First-principles data

| Compound | Space group | Theory | Net moment [μB/atom] |
|---|---|---|---|
| Sc5Mg4Au | P4/mmm | DFT-r2SCAN | 0.03 |